Simulation summary

According to r²SCAN+rVV10, ScIn3 in I4/mmm has a unit cell volume of 180.7 Å³, a number of formula units Z of 2 and a volume per atom of 22.59 Å³.
According to PBEsol, FeLa<sub>2</sub>NiO<sub>6</sub> in R-3 has a unit cell volume (hexagonal axes) of 334.4 Å³ and a number of formula units Z of 3.
At the r²SCAN+D3(BJ) level, FITeZr in P1 shows a unit cell volume (Z = 4) of 404.6 Å³.
At the MACE-MPA-0 (machine-learned potential) level, Ba<sub>3</sub>CoLa<sub>6</sub>Ru<sub>2</sub> in P-31m shows a unit cell volume of 461.1 Å³ and a number of formula units Z of 1.
At the r²SCAN level, B<sub>2</sub>FeRh<sub>2</sub>Y in P6/mmm shows a unit cell volume of 226.4 Å³ and a number of formula units Z of 3.
According to SevenNet-0 (machine-learned potential), Au1 Cu1 Hg1 Sn1 Te4 in I-4, no. 82 has a unit cell volume (16 atoms) of 525.2 Å³.
At the HSE06+D3(BJ) level, GeIr<sub>2</sub>Se<sub>8</sub>Sn in P-1 shows a unit cell volume of 251.6 Å³ and a number of formula units Z of 1.
According to PET-OMat-S (machine-learned potential), Co<sub>3</sub>FeMnPd<sub>3</sub> in R-3m has a unit cell volume (hexagonal axes, 24 atoms) of 316.3 Å³.
At the r²SCAN+D3(BJ) level, 1T-HfS2 in P-3m1 shows a unit cell volume of 66.54 Å³, a number of atoms in the cell of 3 and a volume per atom of 22.18 Å³.
According to LDA, stannite Cu2HgGeS4 in I-42m has a unit cell volume of 307.8 Å³ and a number of atoms in the cell of 16.
At the r²SCAN+rVV10 level, AgCdSe<sub>2</sub>Tl in P2<sub>1</sub>/c shows a unit cell volume (20 atoms) of 528.6 Å³.
At the HSE06 level, Li6Hf2Zr5TiNi8In6Pb2 in Cm shows a unit cell volume (60 atoms) of 1057 Å³ and a volume per atom of 17.62 Å³.
According to PET-OMAD-S (machine-learned potential), Ag<sub>2</sub>S in Cmcm has a unit cell volume (Z = 4) of 226.8 Å³.
According to MACE-MPA-0+D3(BJ) (machine-learned potential), C<sub>6</sub>H<sub>16</sub>O<sub>14</sub> in P-1 has a unit cell volume (36 atoms) of 283.3 Å³.
At the MACE-MPA-0 (machine-learned potential) level, AlBi₂FeO₆ in R3 shows a unit cell volume (hexagonal axes) of 370.6 Å³ and a number of formula units Z of 3.
At the PET-OMat-S (machine-learned potential) level, CuLuSi in P6<sub>3</sub>mc shows a unit cell volume of 103.7 Å³, a number of formula units Z of 2 and a volume per atom of 17.28 Å³.